DFT results

| formula | space group | method | remark | result |
|---|---|---|---|---|
| TaFePd4 | Cmmm | HSE06 | - | total spin moment 0.00 μB per formula unit |
| CrIn2Se2S2 | Imma | PBEsol | another spin order may be lower | net moment per formula unit 3.12 μB |